Simulation summary

Calculations on Ca₆Zn₅Ga (010) (Cmmm, #65) (15.3 Å film) with SG4 (remark: doubtful: it includes the strain energy of another functional's geometry) yield a γ_surf of 0.77 J/m².
With r²SCAN, we obtain for Co2Al3Si (Fd-3m) an atomic volume of 12.5 A^3/atom.
Calculations on SrMnTaO5 (C2/c) with r2SCAN+U (remark: has imaginary modes) yield a maximum imaginary frequency in the phonon spectrum (given as negative) of -25 cm⁻¹ and a phonon cut-off frequency ν_max of 890 cm⁻¹.
Calculations on NiSi (001) on AlInP₂ (100) [zincblende (110)] with r2SCAN+rVV10 (remark: this method failed a lab check: work of separation) yield a work of separation of 1.68 J/m².
With r2SCAN+rVV10, we obtain for Cs2LaNdSe4 (P2/m) an atomic volume of 35.0 A^3/atom.
Calculations on Sr₃TiRuO₇ (I4mm, #107) with r²SCAN yield an occupation n_3d per Ti atom of 2.0, an EF-referenced center of mass of the occupied Ti 3d partial DOS of -4.79 eV, an occupation n_4d per Ru atom of 5.9, an EF-referenced center of mass of the occupied Ru 4d partial DOS of -4.10 eV, an occupation n_2p per O atom of 5.1 and an EF-referenced center of mass of the occupied O 2p partial DOS of -3.85 eV.
With HSE, we obtain for Sm₂Te₄O₁₁ (C2/c, #15) (remark: 4f levels left out) a calculated energy band gap of 4.64 eV.
Calculations on P-4m2 Si3Ge(112) [diamond structure (110)] on Fm-3m BaF2(110) with r2SCAN+rVV10 with HSE06 band edges yield a valence band step from BaF₂ to Si₃Ge of 5.73 eV and a conduction band step from BaF₂ to Si₃Ge of -2.28 eV.
With r2SCAN with HSE06 band edges, we obtain for zinc in an interstitial position (Znᵢ) in c-silicon (in the growth that favours it most) (remark: further charges may be stable) a formation energy ΔEf with the Fermi level at the center of the bandgap of 2.43 eV.
Calculations on C₂₆H₂₂MnN₁₂ (P-1, #2) with r2SCAN+SOC yield a magnetic anisotropy constant K of 0.0071 MJ/m³, an E_MCA of 0.027 meV per magnetic atom and a magnetic polarization J (spin only) of 0.09 T.
Calculations on MgZn7O8 (P3m1) (at 300 K) with r²SCAN yield a cubic force at classical thermal amplitudes (% of harmonic) of 22 and a Γ_4ph as a percentage of Γ_total for heat-carrying phonons of 10.
Calculations on Na₂Cu₂TeO₆ (C2/m, #12) with r²SCAN yield a phonon cut-off frequency ν_max of 715 cm⁻¹, a highest Γ-point LO phonon wavenumber of 715 cm⁻¹, a phonon band centre of 339 cm⁻¹, a Debye temperature θD from the average phonon frequency of 651 K, a largest gap in the phonon spectrum of 23 cm⁻¹ and a phonon zero-point energy EZP of 63.1 meV/atom.
Calculations on CoPd₈ (301) (I4/mmm, #139) (CoPd₈-terminated, with CoPd₈ beneath) with r²SCAN yield a γ_surf of 1.55 J/m².
Calculations on PbRe₂O₆ (P-31m, #162) with SevenNet-l3i5 (machine-learned potential) yield a second-order elastic constant C44 of 19.22 GPa, a νH of 0.384, a polycrystalline longitudinal elastic wave velocity vl of 3.308 km/s, a transverse wave speed cT in a polycrystalline solid of 1.435 km/s and a Debye temperature from elastic constants of 196.9 K.
Calculations on VW₂MnB₄ (Imm2, #44) with r²SCAN yield a second-largest principal plasma energy ħω_p as a fraction of the largest of 0.91, a solar absorptance of a flat surface of 40 %, a light transmittance τv of a layer of thickness 200 nm under daylight illumination of 0.00 %, a localized surface plasmon resonance quality factor −ε1/ε2 at 555 nm of 0.00, an optical reflectivity at a wavelength of 555 nm of 54 % and a reflectance difference between polarizations at 555 nm of 3 points.
Calculations on Zr₂Ir₂Zn (Immm, #71) with r²SCAN yield a volume-normalised absorption cross-section of a small spherical particle in water over 400–700 nm of 14 μm²/μm³ and a volume-normalised absorption cross-section of a small spherical particle in water over 700–1350 nm of 4.9 μm²/μm³.
With HSE12s+SOC, we obtain for CsAg₂RhF₆ (R-3, #148) (+1.6% uniaxial strain along [11-20]) a calculated energy band gap of 4.47 eV.
With PET-OMat-S (machine-learned potential), we obtain for Zr₄MoC₄ (I4/m, #87) a Hill shear modulus of 136.3 GPa, an E_VRH of 331.3 GPa, a second-order elastic constant C11 of 385.0 GPa, a second-order elastic constant C12 of 105.0 GPa, a second-order elastic constant C13 of 94.91 GPa and a second-order elastic constant C33 of 387.5 GPa.
Calculations on AgBiTi₂O₆ (010) (Pmc2₁, #26) with r2SCAN+rVV10 yield a γ_surf of 1.16 J/m².
Calculations on Y2Pd3GaSi4 (P-4m2) with r²SCAN yield a mean Y Bader volume of 15.2 Å³, a mean Pd Bader volume of 20.6 Å³, a mean Ga Bader volume of 15.2 Å³ and a mean Si Bader volume of 15.9 Å³.
With r²SCAN, we obtain for the O 1s core level of Ca6MoO8 (I4/mmm) (reference: IrO2, in space group 136) an initial-state contribution to the core-level shift of -1.43 eV.
With r²SCAN, we obtain for Nb5Sn (Cmmm) a bulk modulus of 169 GPa.
Calculations on Eu₂Cd₂As₃ (C2/m, #12) with r2SCAN+rVV10 yield a Eu 5d projected DOS at the Fermi level (states/eV per Eu atom) of 0.077, a Eu 4f projected DOS at the Fermi level (states/eV per Eu atom) of 0.23, a Cd 4d projected DOS at the Fermi level (states/eV per Cd atom) of 0.002, an As 4s projected DOS at the Fermi level (states/eV per As atom) of 0.012 and an As 4p projected DOS at the Fermi level (states/eV per As atom) of 0.068.
Calculations on copper(I) oxide (Imma, #74) with r²SCAN yield an enthalpy of formation of -0.37 eV atom⁻¹. In experiments on Cu2O (α), the formation enthalpy is -166.69 kJ/mol, or -0.57588 eV/atom (298 K).
With r2SCAN+U, we obtain for CuMo₃O₁₀·H₂O (Pnma, #62) a main component Vzz of the EFG tensor at Cu of 24.8 ×10²¹ V/m², an EFG asymmetry (Cu) of 0.13, a magnitude of the Cu quadrupole coupling constant of 132 MHz, a frequency of the uppermost Cu NQR line of 66.2 MHz, a main component Vzz of the EFG tensor at H of 3.75 ×10²¹ V/m² and an EFG asymmetry (H) of 0.12.
Calculations on PtSnSe (P2₁3, #198) with r²SCAN (remark: signs depend on the cell's orientation) yield a piezoelectric charge coefficient d14 of -0.9 pC/N.
Calculations on CrNiIr₆ (P4/mmm, #123) with r²SCAN yield a DOS at EF of 0.80 per eV per atom.
With r2SCAN+rVV10, we obtain for CsNaP₃ (Fmmm, #69) an electron effective mass for density of states calculations of 0.64 m₀, a Nc at room temperature of 1.3e+19 per cm³, an E_CB2 − E_CB1 of 0.76 eV, an effective mass (holes) of 0.58 m₀, a m*_DOS,h of 0.59 m₀ and a hole effective density of states (Nv) at room temperature of 1.1e+19 per cm³.
Calculations on CdMnI₄ (C2/m, #12) with r2SCAN+U+rVV10 yield a calculated Eg^dir of 2.66 eV and a calculated band gap including spin-orbit coupling of 2.23 eV.
With r²SCAN, we obtain for GaSi₅ (P-3m1, #164) an enthalpy of formation of 0.02 eV atom⁻¹.
Calculations on Li₅Pt₂H₉ (I4/mcm, #140) with HSE06+SOC yield an intrinsic conductivity per unit relaxation time (σ/τ) at T = 600 K of 0.0029 ×10¹⁸ per Ω m s and an intrinsic conductivity per unit relaxation time (σ/τ) at T = 900 K of 0.061 ×10¹⁸ per Ω m s.
Calculations on Au (111)/CaAl₄O₇ (100), coincidence cell 2 with r2SCAN+rVV10 with HSE06 band edges (remark: this method failed a lab check: a barrier's change between two metals on one substrate) yield an electron barrier height of 3.22 eV and a hole barrier height of 2.65 eV.